DFT results

When Al4 Ce1 Pt1 [Cmcm, orthorhombic] is calculated with r²SCAN, the unit cell volume is 455.5 Å³ and the number of atoms in the cell is 24.

We ran r²SCAN on Nb1 W1 [Fd-3m, cubic] and found that its cell volume V (16 atoms) is 267.8 Å³.